Q: What does r²SCAN+rVV10 give for Cs2TaCl4F2 (space group C2/m)?
A: The 5p-projected electron count per Cs site in the occupied bands is 6.0, the occupied Cs 5p band center relative to the valence band maximum is -8.81 eV, the 5d-projected electron count per Ta site in the occupied bands is 2.8, the occupied Ta 5d band center relative to the valence band maximum is -4.71 eV, the 3p-projected electron count per Cl site in the occupied bands is 5.5 and the occupied Cl 3p band center relative to the valence band maximum is -4.24 eV.

Q: What does r²SCAN+rVV10 give for Tl9SmTe6 (space group I4/m)?
A: The 5p-projected electron count per Te site in the occupied bands is 4.4 and the occupied Te 5p band center relative to the valence band maximum is -1.96 eV.

Q: What does r²SCAN give for Ti2Zn2Sn (space group Cmmm)?
A: The 3d-projected electron count per Ti site in the occupied bands is 3.2, the DOS-weighted average of E − EF over occupied Ti 3d states is -1.50 eV, the 3d-projected electron count per Zn site in the occupied bands is 9.9, the DOS-weighted average of E − EF over occupied Zn 3d states is -7.60 eV, the 5s-projected electron count per Sn site in the occupied bands is 1.4 and the DOS-weighted average of E − EF over occupied Sn 5s states is -8.44 eV.

Q: What does r²SCAN+rVV10 give for CsErNb6Br18 (space group P-31c)?
A: The 5p-projected electron count per Cs site in the occupied bands is 6.0, the occupied Cs 5p band center relative to the valence band maximum is -8.93 eV, the 5d-projected electron count per Er site in the occupied bands is 1.7, the 4d-projected electron count per Nb site in the occupied bands is 4.0, the occupied Nb 4d band center relative to the valence band maximum is -2.96 eV and the 4p-projected electron count per Br site in the occupied bands is 5.3.

Task: estimate the r²SCAN+rVV10 result for Th7Te12 (space group P-6).
Answer: 6d-projected electron count per Th site in the occupied bands 2.6, 5f-projected electron count per Th site in the occupied bands 0.6, DOS-weighted average of E − EF over occupied Th 5f states -2.51 eV, 5s-projected electron count per Te site in the occupied bands 1.7, DOS-weighted average of E − EF over occupied Te 5s states -12.02 eV and 5p-projected electron count per Te site in the occupied bands 4.3

Task: estimate the r²SCAN result for BaNiGa4 (space group Pmma).
Answer: 5p-projected electron count per Ba site in the occupied bands 5.9, DOS-weighted average of E − EF over occupied Ba 5p states -13.87 eV, 3d-projected electron count per Ni site in the occupied bands 8.9, DOS-weighted average of E − EF over occupied Ni 3d states -2.35 eV, 4s-projected electron count per Ga site in the occupied bands 1.2 and DOS-weighted average of E − EF over occupied Ga 4s states -6.09 eV

Q: What does r²SCAN give for ScNi6Si4 (space group P-6m2)?
A: The 3d-projected electron count per Sc site in the occupied bands is 2.0, the DOS-weighted average of E − EF over occupied Sc 3d states is -2.62 eV, the 3d-projected electron count per Ni site in the occupied bands is 8.9, the DOS-weighted average of E − EF over occupied Ni 3d states is -2.71 eV, the 3p-projected electron count per Si site in the occupied bands is 3.1 and the DOS-weighted average of E − EF over occupied Si 3p states is -4.59 eV.

Q: What does r²SCAN+rVV10 give for CsRbRu2S4 (space group Cm)?
A: The 5p-projected electron count per Cs site in the occupied bands is 6.0, the occupied Cs 5p band center relative to the valence band maximum is -8.79 eV, the 4p-projected electron count per Rb site in the occupied bands is 6.0, the occupied Rb 4p band center relative to the valence band maximum is -11.61 eV, the 4d-projected electron count per Ru site in the occupied bands is 6.9 and the occupied Ru 4d band center relative to the valence band maximum is -3.28 eV.

Task: estimate the r²SCAN+U result for MnTiTeO6 (space group P-31c).
Answer: 5p-projected electron count per Te site in the occupied bands 1.2, occupied Te 5p band center relative to the valence band maximum -6.15 eV, 2p-projected electron count per O site in the occupied bands 5.0 and occupied O 2p band center relative to the valence band maximum -3.24 eV

Q: What does r²SCAN give for V3Ni12Al (space group P-6m2)?
A: The 3d-projected electron count per V site in the occupied bands is 3.9, the DOS-weighted average of E − EF over occupied V 3d states is -2.91 eV, the 3d-projected electron count per Ni site in the occupied bands is 8.8, the DOS-weighted average of E − EF over occupied Ni 3d states is -2.48 eV, the 3p-projected electron count per Al site in the occupied bands is 2.6 and the DOS-weighted average of E − EF over occupied Al 3p states is -4.61 eV.

Q: What does r²SCAN+rVV10 give for Sr2LaPaS6 (space group R3)?
A: The 3p-projected electron count per S site in the occupied bands is 4.8 and the occupied S 3p band center relative to the valence band maximum is -1.18 eV.

Task: estimate the r²SCAN result for La2RhSi3 (space group P6/mmm).
Answer: 5d-projected electron count per La site in the occupied bands 2.1, DOS-weighted average of E − EF over occupied La 5d states -2.42 eV, 4f-projected electron count per La site in the occupied bands 0.2, DOS-weighted average of E − EF over occupied La 4f states -1.72 eV, 4d-projected electron count per Rh site in the occupied bands 8.4 and DOS-weighted average of E − EF over occupied Rh 4d states -2.49 eV

Task: estimate the r²SCAN+rVV10 result for C13H12O5 (space group P2_1).
Answer: 2p-projected electron count per C site in the occupied bands 2.6, occupied C 2p band center relative to the valence band maximum -5.08 eV, 1s-projected electron count per H site in the occupied bands 0.7, occupied H 1s band center relative to the valence band maximum -5.54 eV, 2p-projected electron count per O site in the occupied bands 4.3 and occupied O 2p band center relative to the valence band maximum -4.43 eV

Task: estimate the r²SCAN result for PbRu(PO4)2 (space group C2/m).
Answer: 3p-projected electron count per P site in the occupied bands 1.0, occupied P 3p band center relative to the valence band maximum -6.54 eV, 2p-projected electron count per O site in the occupied bands 5.0 and occupied O 2p band center relative to the valence band maximum -4.44 eV

Q: What does r²SCAN give for KAlGeO4 (space group P6_3)?
A: The 3p-projected electron count per K site in the occupied bands is 6.0, the occupied K 3p band center relative to the valence band maximum is -11.20 eV, the 3p-projected electron count per Al site in the occupied bands is 0.7, the occupied Al 3p band center relative to the valence band maximum is -2.98 eV, the 4s-projected electron count per Ge site in the occupied bands is 0.5 and the occupied Ge 4s band center relative to the valence band maximum is -7.04 eV.

Task: estimate the r²SCAN result for NdAuSb (space group P6_3/mmc).
Answer: 5d-projected electron count per Nd site in the occupied bands 2.2, DOS-weighted average of E − EF over occupied Nd 5d states -3.10 eV, 5d-projected electron count per Au site in the occupied bands 9.6, DOS-weighted average of E − EF over occupied Au 5d states -5.45 eV, 5s-projected electron count per Sb site in the occupied bands 1.6 and DOS-weighted average of E − EF over occupied Sb 5s states -10.29 eV

Task: estimate the r²SCAN result for TlPbIrO4 (space group Imma).
Answer: 6p-projected electron count per Pb site in the occupied bands 0.9, DOS-weighted average of E − EF over occupied Pb 6p states -4.49 eV, 5d-projected electron count per Ir site in the occupied bands 6.7, DOS-weighted average of E − EF over occupied Ir 5d states -3.41 eV, 2p-projected electron count per O site in the occupied bands 4.8 and DOS-weighted average of E − EF over occupied O 2p states -4.21 eV

Task: estimate the r²SCAN result for Hf3Ni2CuZn3 (space group P-62m).
Answer: 3d-projected electron count per Zn site in the occupied bands 9.9 and DOS-weighted average of E − EF over occupied Zn 3d states -7.31 eV

Q: What does r²SCAN give for Tl4WO5 (space group I4/m)?
A: The 6s-projected electron count per Tl site in the occupied bands is 1.7, the occupied Tl 6s band center relative to the valence band maximum is -3.75 eV, the 6p-projected electron count per Tl site in the occupied bands is 0.8, the occupied Tl 6p band center relative to the valence band maximum is -3.46 eV, the 5d-projected electron count per W site in the occupied bands is 3.1 and the occupied W 5d band center relative to the valence band maximum is -4.91 eV.

Task: estimate the r²SCAN result for Ba2AgZn2 (space group C2/m).
Answer: 5p-projected electron count per Ba site in the occupied bands 6.0, DOS-weighted average of E − EF over occupied Ba 5p states -14.23 eV, 4d-projected electron count per Ag site in the occupied bands 9.9, DOS-weighted average of E − EF over occupied Ag 4d states -5.06 eV, 3d-projected electron count per Zn site in the occupied bands 10 and DOS-weighted average of E − EF over occupied Zn 3d states -7.44 eV

Task: estimate the r²SCAN+U+rVV10 result for allochalcoselite (PbCu6O2(SeO3)2Cl5).
Answer: 6s-projected electron count per Pb site in the occupied bands 1.9, occupied Pb 6s band center relative to the valence band maximum -6.07 eV, 6p-projected electron count per Pb site in the occupied bands 0.9, occupied Pb 6p band center relative to the valence band maximum -3.43 eV, 3d-projected electron count per Cu site in the occupied bands 9.3 and occupied Cu 3d band center relative to the valence band maximum -3.29 eV

Q: What does r²SCAN give for Ti4ZnAlC2 (space group P-6m2)?
A: The 2p-projected electron count per C site in the occupied bands is 3.4 and the DOS-weighted average of E − EF over occupied C 2p states is -3.37 eV.

Q: What does r²SCAN give for Y2Ru2CP2 (space group C2/m)?
A: The 4d-projected electron count per Y site in the occupied bands is 2.1, the 4d-projected electron count per Ru site in the occupied bands is 7.2, the DOS-weighted average of E − EF over occupied Ru 4d states is -3.76 eV, the 2p-projected electron count per C site in the occupied bands is 3.1, the DOS-weighted average of E − EF over occupied C 2p states is -4.81 eV and the 3p-projected electron count per P site in the occupied bands is 3.6.

Q: What does r²SCAN give for SrCeN2 (space group R-3m)?
A: The 5d-projected electron count per Ce site in the occupied bands is 1.9, the occupied Ce 5d band center relative to the valence band maximum is -1.83 eV, the 4f-projected electron count per Ce site in the occupied bands is 0.9, the occupied Ce 4f band center relative to the valence band maximum is -0.68 eV, the 2p-projected electron count per N site in the occupied bands is 4.2 and the occupied N 2p band center relative to the valence band maximum is -1.13 eV.

Task: estimate the r²SCAN+rVV10 result for C6H7N3O (space group C2/c).
Answer: 2p-projected electron count per C site in the occupied bands 2.7, occupied C 2p band center relative to the valence band maximum -5.25 eV, 1s-projected electron count per H site in the occupied bands 0.6, occupied H 1s band center relative to the valence band maximum -6.41 eV, 2p-projected electron count per O site in the occupied bands 4.7 and occupied O 2p band center relative to the valence band maximum -2.96 eV

Q: What does r²SCAN+rVV10 give for C28H20Cl6FeN4 (space group P-1)?
A: The 2p-projected electron count per C site in the occupied bands is 2.6, the occupied C 2p band center relative to the valence band maximum is -5.57 eV, the 3p-projected electron count per Cl site in the occupied bands is 5.1 and the occupied Cl 3p band center relative to the valence band maximum is -4.15 eV.

Q: What does r²SCAN+U give for Sr2CuIrO6 (space group I4/m)?
A: The 3d-projected electron count per Cu site in the occupied bands is 9.2, the occupied Cu 3d band center relative to the valence band maximum is -3.91 eV, the 5d-projected electron count per Ir site in the occupied bands is 6.0, the occupied Ir 5d band center relative to the valence band maximum is -5.15 eV, the 2p-projected electron count per O site in the occupied bands is 5.1 and the occupied O 2p band center relative to the valence band maximum is -2.94 eV.

Task: estimate the r²SCAN result for LiAc2TcO6 (space group P2_1/c).
Answer: 2p-projected electron count per O site in the occupied bands 4.8 and occupied O 2p band center relative to the valence band maximum -3.45 eV

Q: What does r²SCAN+U give for CsGdFeO3 (space group P21/m)?
A: The 5p-projected electron count per Cs site in the occupied bands is 5.9, the occupied Cs 5p band center relative to the valence band maximum is -8.98 eV, the 5d-projected electron count per Gd site in the occupied bands is 1.3, the occupied Gd 5d band center relative to the valence band maximum is -3.77 eV, the 4f-projected electron count per Gd site in the occupied bands is 7.1 and the occupied Gd 4f band center relative to the valence band maximum is -3.70 eV.

Q: What does r²SCAN give for SrEu(CN2)Br2 (space group Cm)?
A: The 5d-projected electron count per Eu site in the occupied bands is 0.9, the occupied Eu 5d band center relative to the valence band maximum is -5.66 eV, the 4f-projected electron count per Eu site in the occupied bands is 7.0, the occupied Eu 4f band center relative to the valence band maximum is -0.11 eV, the 2p-projected electron count per C site in the occupied bands is 1.9 and the occupied C 2p band center relative to the valence band maximum is -7.50 eV.

Q: What does r²SCAN+rVV10 give for Pd2GaTe3 (space group P-3m1)?
A: The 4d-projected electron count per Pd site in the occupied bands is 9.2, the DOS-weighted average of E − EF over occupied Pd 4d states is -3.85 eV, the 4s-projected electron count per Ga site in the occupied bands is 1.7, the DOS-weighted average of E − EF over occupied Ga 4s states is -5.42 eV, the 4p-projected electron count per Ga site in the occupied bands is 1.6 and the 5s-projected electron count per Te site in the occupied bands is 1.8.

Task: estimate the r²SCAN+rVV10 result for C16H15FN2Pd (space group C2/c).
Answer: 2p-projected electron count per C site in the occupied bands 2.9, occupied C 2p band center relative to the valence band maximum -5.20 eV, 2p-projected electron count per F site in the occupied bands 5.7 and occupied F 2p band center relative to the valence band maximum -2.34 eV